DFT results

Task: estimate the r2SCAN+D4 result for monoclinic IrSeBr in P2₁/m.
Answer: unit cell volume 137.6 Å³ and number of atoms in the cell 6